Compound	Space group	lab value	Method	Result
SiP4S4	P-4	-	optB86b-vdW	density ρ 2.36 g/cc
AlNaRb2Sb2	No. 72	-	PBE	density ρ 3.61 g/cc; formation energy with respect to competing phases -92 meV per atom; cohesive energy Ec 2.38 eV/atom
anti-CdCl2-type Cs2O	-	density = 4.65 g/cm³ (hexagonal, 298 K), cohesive energy = 2.47 eV per atom (atomization enthalpy at 298 K, from measured heats, thermochemical cycle)	r2SCAN+rVV10	density ρ 4.89 g/cc; cohesive energy Ec 2.66 eV/atom
wurtzite MnTe	-	MnTe (P63/mmc): cohesive energy = 585 kJ/mol, or 3.03 eV per atom (heats of formation); MnTe (hexagonal, P63/mmc): density = 6 g/cm³ (298 K)	r2SCAN	density ρ 4.81 g/cc; cohesive energy Ec 3.33 eV/atom
BeLi2F4	No. 63	-	r2SCAN	density ρ 2.49 g/cc; formation energy with respect to competing phases 67 meV per atom; cohesive energy Ec 4.76 eV/atom
FeTl2IF4	No. 38	-	r2SCAN	density ρ 6.57 g/cc; formation energy with respect to competing phases 35 meV per atom; cohesive energy Ec 3.68 eV/atom
BC8N	P3m1	-	r2SCAN+rVV10	density ρ 2.31 g/cc; formation energy with respect to competing phases 2 meV per atom; cohesive energy Ec 7.56 eV/atom; D(EF) 0.01 per eV per atom
Ge2O3S	No. 5	-	r2SCAN	density ρ 3.48 g/cc; formation energy with respect to competing phases 88 meV per atom; cohesive energy Ec 4.58 eV/atom
Er2O2Se	No. 164	-	r2SCAN	density ρ 8.88 g/cc; formation energy with respect to competing phases -85 meV per atom
Ca2O	No. 166	-	r2SCAN	density ρ 2.49 g/cc; formation energy with respect to competing phases 184 meV per atom; D(EF) 0.16 per eV per atom
Fe2TlRbO4	No. 148	-	r2SCAN+U	density ρ 5.85 g/cc; formation energy with respect to competing phases 2 meV per atom
CsCl-type CsBr	No. 221	density = 4.43 g/cm³ (CsCl type), cohesive energy = 3.06 eV per atom (heats of formation)	r2SCAN+rVV10	density ρ 4.57 g/cc; formation energy with respect to competing phases -334 meV per atom; cohesive energy Ec 3.19 eV/atom
B1 PbTe	-	density = 8.16 g/cm³ (given as specific gravity), cohesive energy = 465 kJ/mol, or 2.41 eV per atom (heats of formation)	r2SCAN+rVV10	density ρ 8.13 g/cc; formation energy with respect to competing phases -282 meV per atom; cohesive energy Ec 3.29 eV/atom
ZrRb3BBr10	No. 160	-	r2SCAN	density ρ 2.81 g/cc; cohesive energy Ec 3.35 eV/atom
CaNH	No. 62	-	PBE	density ρ 2.53 g/cc; cohesive energy Ec 3.92 eV/atom
BaNi2Ge2O8	P-1	-	r2SCAN	density ρ 5.20 g/cc; formation energy with respect to competing phases 63 meV per atom; cohesive energy Ec 4.96 eV/atom